Compound & Symmetry & Theory & Remark & Result \\
\hline
LiTiGa$_6$ & P4/mmm & r2SCAN meta-GGA & - & unit cell volume 124.2 Å³; number of formula units Z 1 \\
Sn$_5$Se$_4$Te & R$\bar{3}$m & r2SCAN meta-GGA & - & unit cell volume (hexagonal axes) 845.8 Å³; number of formula units Z 3 \\
MnCoIrSn & Pmmm & r2SCAN meta-GGA & doubtful: it relaxed to a cell whose proportions differ from the given one's by over 8% & cell volume 58.84 Å³; number of formula units Z 1 \\
BeCAs$_2$ & I$\bar{4}$2d & BEEF-vdW & - & volume of the conventional unit cell (32 atoms) 504.5 Å³ \\